Simulation summary

Compound, Space group, Functional, Unit-cell volume [Å³], Number of atoms in the cell
LaHgAsO, #129, LDA, 156.8, 8